BaWS4 [I41/a]; the Bethe-Salpeter equation (on r2SCAN's bands, from G0W0's gap); calculated excitation energy of the lowest bright exciton (using the G0W0 quasiparticle gap): 2.42 eV